DFT results

Cu(IO3)2 (P21/m) was studied in r²SCAN with spin–orbit coupling, where its Cu orbital moment for magnetization along [0.87 0 1] equals 0.031 Bohr magnetons and its orbital magnetic moment of copper with spins along the b axis equals 0.049 Bohr magnetons.
Within r2SCAN, Ti6RuGa3 (P21/m) is found to have a partial DOS of Ti 3d states at EF per eV and Ti atom of 0.81, a partial DOS of Ru 4d states at EF per eV and Ru atom of 0.17, a partial DOS of Ga 4s states at EF per eV and Ga atom of 0.008 and a partial DOS of Ga 4p states at EF per eV and Ga atom of 0.14.
Na2BeB2O5 (C2/c) was studied in r2SCAN, where its number of 2p electrons per boron atom in filled states equals 1.1, its occupied B 2p band center relative to the valence band maximum equals -4.12 eV, its number of 2p electrons per oxygen atom in filled states equals 5.0 and its occupied O 2p band center relative to the valence band maximum equals -2.37 eV.
Y3Ni2In4 (P-6) was studied in r2SCAN, where its avg. Im ε_inter for λ from 800 to 2500 nm equals 28.
amorphous Zn0.66In0.29Si0.05Ox was studied in r²SCAN+rVV10 (remark: a learned potential made the glass), where its constant-volume specific heat (harmonic approximation, 100 K) equals 0.212 J/g·K, its constant-volume specific heat (harmonic approximation, 150 K) equals 0.300 J/g·K, its constant-volume specific heat (harmonic approximation, 200 K) equals 0.366 J/g·K, its constant-volume specific heat (harmonic approximation, 250 K) equals 0.414 J/g·K, its constant-volume specific heat (harmonic approximation, 300 K) equals 0.448 J/g·K and its constant-volume specific heat (harmonic approximation, 400 K) equals 0.490 J/g·K.
Within r²SCAN+rVV10, C12H9Cl4N2O2 (P-1) is found to have an E_hull of 302 meV atom⁻¹, an E_coh of 4.81 eV/atom and a crystal density of 1.82 g/cc.
Experimentally, Ru on ZnO has a Schottky barrier for electrons of 0.76 eV (film). Within r²SCAN+rVV10 with HSE06 band edges, Ru(0001) on ZnO(10−10) (wurtzite structure) is found to have a Schottky barrier to the conduction band of 0.264 eV.
Within r²SCAN+rVV10, BaSeS2 (C2/c) is found to have a K0 of 20 GPa.